- In₃AsSb₂ (P3m1, no. 156): PBEsol volume of the unit cell 194.9 Å³, number of atoms in the cell 6, volume per atom 32.49 Å³
- 2H-copper scandium oxide (P6₃/mmc, no. 194): SevenNet-l3i5+D3(BJ) (machine-learned potential) conventional cell volume 101.6 Å³, number of atoms in the cell 8
- RhCo₂Ir₂Al₅ intermetallic (P4/mmm, no. 123): optB88-vdW cell volume V (Z = 1) 128.5 Å³
- AgCoF₆ (silver cobalt fluoride) (P1̄, no. 2): r2SCAN+U unit-cell volume (8 atoms) 104.8 Å³
- Mg₈S₃O₂SeTe₂ (Pmm2, no. 25): SevenNet-l3i5 (machine-learned potential) (remark: doubtful: it relaxed to a cell whose proportions differ from the given one's by over 8%) unit-cell volume 360.3 Å³, number of atoms in the cell 16
- YAu₂ intermetallic (I4/mmm, no. 139): BLYP unit cell volume (Z = 2) 136.0 Å³
- Mg(OH)₂·H₂O (P1, no. 1): r2SCAN+D3 unit-cell volume 120.2 Å³, number of atoms in the cell 16
- Hf3W3Sb2 (R32): PBE volume of the conventional unit cell (hexagonal axes, 24 atoms) 452.9 Å³, volume per atom 18.87 Å³